First-principles data

## Si2CN4(100) on Sr3GeO(010)
r2SCAN+rVV10 results
work of separation per unit area: 1.79 J/m²
shortest interatomic distance across the interface: 1.62 angstrom
interface dipole potential: 2.11 eV

## Pb2O3(10-1) on CaS(100)
r2SCAN+rVV10 results
work of separation per unit area: 0.694 J/m²
shortest interatomic distance across the interface: 2.27 angstrom
interface dipole potential: 0.434 eV

## LiO(0001) on GaF3(01-12)
r2SCAN+rVV10 results
work of separation per unit area: 0.54 J/m²
shortest interatomic distance across the interface: 1.79 angstrom
interface dipole potential: -2.80 eV

## CaBr2(100) on BaSiO3(001)
r2SCAN+rVV10 results
work of separation per unit area: 0.300 J/m²
shortest interatomic distance across the interface: 2.20 angstrom
interface dipole potential: 2.01 eV

## Pm-3m FeNi3(111) on Cmc21 Si2N2O(010)
r2SCAN+rVV10 results
remark: this method failed a lab check: work of separation
work of separation per unit area: 2.36 J/m²

## Al3Sc(111)/C40-type TaSi2(0001) interface
r2SCAN+rVV10 results
interface separation energy: 3.37 J/m²
effective work of adhesion min(W_sep, 2γ_metal): 3.00 J/m²
θ_c: 0 °
interfacial distance: 2.20 angstrom

## cubic GaN(100) on BaHBr(001)
r2SCAN+rVV10 results
work of separation per unit area: 1.58 J/m²
shortest interatomic distance across the interface: 2.45 angstrom
interface dipole potential: 2.58 eV

## R-3m CaGa2As2(11-20) on Pbcn CaB2O4(101)
r2SCAN+rVV10 results
work of separation per unit area: 0.635 J/m²
shortest interatomic distance across the interface: 2.23 angstrom
interface dipole potential: 0.0143 eV

## R-3c LaAlO3(10-14) on Pnma LaRhO3(100)
r2SCAN+rVV10 results
work of separation per unit area: 3.78 J/m²
shortest interatomic distance across the interface: 1.91 angstrom
interface dipole potential: -0.0117 eV

## Zr(0001) on BaSrTi2O6(100) [perovskite (110)]
r2SCAN+rVV10 results
remark: this method failed a lab check: work of separation
work of separation per unit area: 2.68 J/m²

## I4/mmm ZrAl3(101) on C2/c VS4(11-1)
r2SCAN+rVV10 results
remark: this method failed a lab check: work of separation
work of separation per unit area: 2.28 J/m²

## BeF2(10-11) on SrF2(110)
r2SCAN+rVV10 results
work of separation per unit area: 0.796 J/m²
shortest interatomic distance across the interface: 1.49 angstrom
interface dipole potential: 1.23 eV

## Ta2N(0001) on InSb(111)A
r2SCAN+rVV10 results
remark: this method failed a lab check: work of separation
work of separation per unit area: 2.87 J/m²

## GeF2(101) on MgTiO3(0001)
r2SCAN+rVV10 results
work of separation per unit area: 1.34 J/m²
shortest interatomic distance across the interface: 1.87 angstrom
interface dipole potential: 1.39 eV

## Sb2Te3(0001) on CaWO4(001)
r2SCAN+rVV10 results
work of separation per unit area: 0.27 J/m²
shortest interatomic distance across the interface: 3.21 angstrom
interface dipole potential: -0.16 eV

## P63/mmc Ti2AlC(0001) on P63/mmc C(0001), fit 2
r2SCAN+rVV10 results
work of separation per unit area: 2.51 J/m²
shortest interatomic distance across the interface: 2.19 angstrom
Φ(Ti2AlC) − Φ(C): 0.420 eV

## Co2MnSn(110) on GdSb(100), lattice match 2
r2SCAN+rVV10 results
work of separation per unit area: 1.67 J/m²
shortest interatomic distance across the interface: 2.56 angstrom
Φ(Co2MnSn) − Φ(GdSb): 0.479 eV

## Cu(111) on YTaO4(−111) (M′-fergusonite structure)
r2SCAN+rVV10 results
remark: this method failed a lab check: a work of adhesion's change between two substrates
interface separation energy: 0.79 J/m²
effective work of adhesion min(W_sep, 2γ_metal): 0.79 J/m²
θ_c: 125 °

## NaScO2(0001) on t-HfO2(101)
r2SCAN+rVV10 results
work of separation per unit area: 0.404 J/m²
shortest interatomic distance across the interface: 2.25 angstrom
interface dipole potential: -1.02 eV

## Zr(0001) on NiSi(011) (MnP structure)
r2SCAN+rVV10 results
remark: this method failed its lab check
interface separation energy: 4.09 J/m²
effective work of adhesion min(W_sep, 2γ_metal): 3.90 J/m²
θ_c: 0 °

## BaZrO3(100) on BaSnO3(100)
r2SCAN+rVV10 results
work of separation per unit area: 3.04 J/m²
shortest interatomic distance across the interface: 2.05 angstrom
interface dipole potential: -2.02 eV

## P63/mmc YSF(10-10) on R3m BaTiO3(11-20)
r2SCAN+rVV10 results
work of separation per unit area: 1.18 J/m²
shortest interatomic distance across the interface: 1.92 angstrom
interface dipole potential: 1.68 eV

## YSi(010) on SrCaGe(100)
r2SCAN+rVV10 results
remark: this method failed a lab check: work of separation
work of separation per unit area: 0.983 J/m²

## CaIn2P2(10-10) on SrIn2P2(10-10)
r2SCAN+rVV10 results
work of separation per unit area: 1.74 J/m²
shortest interatomic distance across the interface: 2.61 angstrom
interface dipole potential: 0.200 eV